First-principles data

Crystal & Symmetry & Case & Theory & Remark & Result \\
\hline
SrAl$_{2}$H$_{2}$ & #164 & - & r2SCAN meta-GGA & - & number of electrons in occupied 3p states per Al atom 2.5; DOS-weighted average of E − E$_{F}$ over occupied Al 3p states -2.91 eV; number of electrons in occupied 1s states per H atom 1.3; DOS-weighted average of E − E$_{F}$ over occupied H 1s states -5.31 eV \\
C$_{8}$H$_{19}$ClGaN & #2 & - & r2SCAN+rVV10 & - & number of electrons in occupied 2p states per N atom 3.8; nitrogen 2p band centre (filled states only, valence band top at zero) -4.11 eV; number of electrons in occupied 1s states per H atom 0.7; hydrogen 1s band centre (filled states only, valence band top at zero) -4.55 eV; number of electrons in occupied 4s states per Ga atom 0.9; gallium 4s band centre (filled states only, valence band top at zero) -5.51 eV \\
Ti$_{2}$NiB$_{2}$ & #65 & - & r2SCAN meta-GGA & - & lowest ω$_{opt}$(Γ) (< 0 if imaginary) 209.3 cm^-1 \\
Y$_{3}$Zn$_{2}$Ga$_{7}$ & #65 & - & r2SCAN meta-GGA & - & number of electrons in occupied 4d states per Y atom 2.2; DOS-weighted average of E − E$_{F}$ over occupied Y 4d states -2.33 eV; number of electrons in occupied 3d states per Zn atom 9.9; DOS-weighted average of E − E$_{F}$ over occupied Zn 3d states -7.92 eV; number of electrons in occupied 4s states per Ga atom 1.1; DOS-weighted average of E − E$_{F}$ over occupied Ga 4s states -6.53 eV \\
Mg$_{17}$In$_{12}$ & #217 & - & r2SCAN meta-GGA & - & interband part of Im ε(ω) at a photon energy of 3 eV 6.1; interband part of Im ε(ω) at a photon energy of 5 eV 1.1 \\
Sr$_{2}$NiZn$_{2}$P$_{3}$ & #194 & - & r2SCAN meta-GGA & - & K$_{0}$ 75 GPa \\
CrMnRuSb & #216 & - & DFT (PBEsol) & doubtful & ΔE$_{f}$ 0.04 eV/atom \\
β-Ga2O3 & C2/m & Al on Ga's site next to Be on Ga's site & PBE0 & - & (0/+) charge transition level above the VBM 0.96 eV; (−/0) charge transition level above the VBM 1.60 eV \\
Li$_{2}$SbF$_{5}$ & #8 & - & optB86b-vdW & - & net magnetization 0.00 μB/atom \\
SrRh$_{2}$Zn & #166 & - & HSE06 hybrid DFT & - & density of states N(E) averaged over approximately E$_{F}$ ± 0.2 eV 0.396 states/eV per atom; mean magnitude of the group velocity on the Fermi surface 4.483 10⁵ m/s \\
K$_{4}$P$_{21}$I & #63 & - & r2SCAN+rVV10 & - & valence-band separation E$_{v1}$ − E$_{v2}$ 0.03 eV \\
Ca$_{0.375}$Sr$_{0.625}$SnO$_{3}$ & #62 & configurationally random alloy & r2SCAN meta-GGA & - & ΔE$_{f}$ -2.48 eV/atom \\